compound; space group; system; theory; remark; result
NiTi3V2(PO4)6; R3, rhombohedral; -; r2SCAN+U; -; heat of formation -2.64 eV atom⁻¹
2H-SiC; -; V_Si defect; r2SCAN with HSE06 band edges; -; PL FWHM (300 K, electron capture, initial charge +2) 0.41 eV
Sc4AgZn3; R-3m, rhombohedral; -; r2SCAN; -; "scandium 3d density of states at the Fermi energy per eV per scandium atom 1.06; silver 4d density of states at the Fermi energy per eV per silver atom 0.076; zinc 3d density of states at the Fermi energy per eV per zinc atom 0.017"
Cs2Cr2O7; C2/c, monoclinic; -; r2SCAN; -; calculated direct gap Eg^dir 3.18 eV
ordered Rb0.5Li0.5NH2; Pnma, orthorhombic; -; r2SCAN+rVV10; -; "ΔE_hull 0.0 meV/atom; cohesive energy Ec 3.21 eV atom⁻¹; calculated density 2.52 g/cc"
K2TeOF4; Cmcm, orthorhombic; -; r2SCAN; has imaginary modes; "maximum imaginary frequency in the phonon spectrum (given as negative) -73 cm-1; maximum phonon wavenumber 878 cm-1; highest longitudinal-optic mode frequency at the Brillouin zone centre 878 cm-1"
Sr2AuRhO6; C2/m, monoclinic; -; r2SCAN shifted to the HSE06 gap; -; "calculated E_onset − Eg 0.11 eV; photon energy at which the direct absorption coefficient reaches 10 μm⁻¹ 2.72 eV; linear absorption coefficient (direct transitions, 589 nm) 3.8 per μm; ideal solar cell efficiency for a 0.5 μm thick absorber with direct absorption only 25.7 %"
film of fcc Pt(111) on hexagonal NbB2(0001), fit 2; -; -; r2SCAN+rVV10; -; "W_sep 5.89 J/m2; shortest nearest-neighbor distance across the interface 2.50 angstrom; work function of Pt minus that of NbB2 1.25 eV"
Cu8O8(NO3); Fmm2, orthorhombic; -; HSE06; -; calculated direct gap Eg^dir 1.19 eV
W4IrPt3; Fmm2, orthorhombic; +0.8% uniaxial strain along [010]; PBEsol; -; V/N 15.0 Å3/atom
BaMgSe2; Cmcm; -; r2SCAN+rVV10; -; "a-axis electron effective mass 0.33 m_0; electron effective mass along b 0.48 m_0; conduction-band effective mass along c 0.72 m_0"
K3HgF7; Cm; -; r2SCAN; -; "ΔE_hull 44 meV/atom; cohesive energy Ec 2.96 eV atom⁻¹; calculated density 3.92 g/cc; formation energy per atom including spin-orbit coupling -2.134 eV atom⁻¹"
Nb2Te5; Cmcm, orthorhombic; -; r2SCAN+rVV10; the magnetic order is undecided; "largest atomic magnetic moment 0.10 μ_B; μ_0M_s 0.00 T; magnitude of the spin polarisation P at the Fermi energy 7 %; energy by which FM order is favored over the best competing order 2 meV per magnetic atom"
TlFeSe2; C2/m, monoclinic; at 300 K; r2SCAN+rVV10; -; "phonon thermal conductivity along the a axis 0.30 W m⁻¹ K⁻¹; κL along b 1.4 W m⁻¹ K⁻¹; κph ∥ c 0.28 W m⁻¹ K⁻¹"
SrCa2LaIn4; R-3m, rhombohedral; -; r2SCAN; -; "intraband plasma frequency 4.32 eV; Fermi-surface rms average of vF 6.19 ×10⁵ m/s; ρ0λ product 17.3 ×10⁻¹⁶ Ω m²; minimum plasma frequency 4.25 eV; highest plasma frequency ωp in any direction 4.47 eV; best-axis ρλ 16.8 ×10⁻¹⁶ Ω m²"
ScIr3Ge7; R-3c, rhombohedral; -; r2SCAN; -; "main component Vzz of the EFG tensor at Sc 1.44 ×10²¹ V/m²; scandium electric field gradient (EFG) asymmetry parameter 0.00; absolute value of the nuclear quadrupole coupling constant of scandium 7.64 MHz; highest-frequency Sc NQR line 1.64 MHz"
a-Ta0.33Nb0.3Ti0.25Ga0.12O2.25; -; -; r2SCAN+rVV10; "a learned potential made the glass; this method failed its lab check; its conductivities tend to be low"; "kAF (T = 100 K) 0.375 W m⁻¹ K⁻¹; kAF (T = 150 K) 0.512 W m⁻¹ K⁻¹; kAF (T = 200 K) 0.611 W m⁻¹ K⁻¹; kAF (T = 250 K) 0.685 W m⁻¹ K⁻¹; kAF (T = 400 K) 0.811 W m⁻¹ K⁻¹; kAF (T = 500 K) 0.853 W m⁻¹ K⁻¹"
Zr5In2C3; R-3m, rhombohedral; -; r2SCAN; -; heat of formation -0.92 eV atom⁻¹
BaCrF5; P212121, orthorhombic; -; r2SCAN+U; -; specific heat at constant volume at 298 K 0.516 J/(g K)
InSb3Se6(1 0 -1) surface; P21/m, monoclinic; -; r2SCAN+rVV10; -; specific surface energy 0.30 J/m2
TiMoTe3F; P3m1, trigonal; -; r2SCAN+rVV10 and HSE06; -; "maximum e33 over all directions 0.36 C/m2; maximum longitudinal piezoelectric strain coefficient 9.7 pC/N; max. piezo charge constant d (shear mode) 10.5 pC/N; magnitude of the hydrostatic piezoelectric coefficient dh 6.6 pC/N; maximum g33 over all directions 143 mV m/N; max. thickness-mode k² 4.7 %"
GdSbSO2; Cm, monoclinic; -; HSE06; -; net spin moment 1.40 μB/atom
ZrRuIr2; P4/mmm, tetragonal; -; PBEsol+DMFT; -; "max. long-lived d moment (PM state) 0.203 μ_B; max. d-shell μ_inst 1.541 μ_B; QP mass enhancement 1.104"
Nb3Ru4Cu; I4/mmm; -; PBEsol; -; heat of formation -0.21 eV atom⁻¹